Compound & Symmetry & System & Functional & Remark & Result \\
\hline
melt-quenched amorphous 52.4In$_{2}$O$_{3}$·29ZnO·8.9Ga$_{2}$O$_{3}$·9.7SiO$_{2}$ & - & - & r2SCAN+rVV10 & a learned potential made the glass; this method failed its lab check; its conductivities tend to be low & Allen–Feldman κ at 100 K 0.443 W m⁻¹ K⁻¹; Allen–Feldman κ at 150 K 0.580 W m⁻¹ K⁻¹; Allen–Feldman κ at 200 K 0.673 W m⁻¹ K⁻¹; Allen–Feldman κ at 250 K 0.736 W m⁻¹ K⁻¹; Allen–Feldman κ at 400 K 0.831 W m⁻¹ K⁻¹; Allen–Feldman κ at 500 K 0.858 W m⁻¹ K⁻¹ \\
AgF$_{3}$Zn & No. 167 & CB electrons & r2SCAN + SOC & - & Seebeck coefficient α for a doping density of 1e+18/cm³ at 300 K -386 μV K⁻¹; Seebeck coefficient α for a doping density of 1e+19/cm³ at 300 K -196 μV K⁻¹; Seebeck coefficient α for a doping density of 1e+20/cm³ at 300 K -60 μV K⁻¹ \\
CuH$_{2}$O$_{7}$P$_{2}$ & No. 15 & - & r2SCAN+rVV10 & - & electron effective mass m$_{e}$* along the a direction 43 m₀ \\
Fe$_{6}$GeSi & No. 123 & - & r2SCAN & - & upper limit of the phonon spectrum 353 1/cm; DOS-weighted average phonon frequency ω$_{av}$ 217 1/cm; Debye characteristic temperature from the first moment of the phonon spectrum 417 K; widest gap in the phonon density of states 0 1/cm; vibrational zero-point energy 40.4 meV atom⁻¹; specific heat at constant volume at 298 K 0.415 J/(g K) \\
CaAg2F8 & P4/mcc & - & r2SCAN & - & first-order pressure coefficient of the electronic gap -65.3 meV/GPa; calculated V(dE_g/dV) 1.67 eV; calculated direct band gap deformation potential ∂E$_{g}$,dir/∂ln V 1.40 eV; bulk modulus B 25.5 GPa \\
ZrGe2O6 & P-31m & - & r2SCAN & - & static dielectric constant 20.5 \\
film of RuP$_{2}$ (010) (Pnnm) on Ba$_{2}$ZnO$_{3}$ (010) (C2/c), lattice match 3 & - & - & r2SCAN+rVV10 & - & work of separation 0.489 J m⁻²; minimum interfacial distance 3.33 Å; interfacial dipole energy 2.31 eV \\
CdInICl2 & P21/m & - & r2SCAN+rVV10 & - & electron mass parallel to the b-axis 0.45 m₀; electron effective mass m$_{e}$* along the a direction 1.1 m₀; out-of-plane (⊥ ab) electron effective mass m* 2.5 m₀ \\
Ga$_{2}$Hf$_{2}$Mg & No. 127 & - & r2SCAN & - & CIE 1976 lightness 79; CIE a* 1; b* value 6; chroma (C*$_{ab}$) 6 \\
GeMg$_{2}$N$_{4}$Si & No. 31 & germanium-on-magnesium antisite (GeMg) & r2SCAN with HSE06 band edges & further charges may be stable & (0/2+) charge transition level above the VBM 3.04 eV; (0/2+) charge transition level below the CBM 0.93 eV \\
LaO$_{3}$Sb & No. 62 & - & HSE06 & - & mean atomic volume 15.6 Å^3/atom \\
CoCu$_{2}$Ni & No. 156 & neutral missing copper atom (VCu) (next to 3 Co and 9 Cu), 36-atom cell & MS-B86bl & - & electronic DOS in a window of about ±0.4 eV centered on the Fermi energy 0.696 states/eV per atom; degree of spin polarisation around E$_{F}$ -52.61 %; M$_{tot}$ per cell 21.92 μB; largest local spin magnetic moment μ$_{spin}$ 1.892 μB \\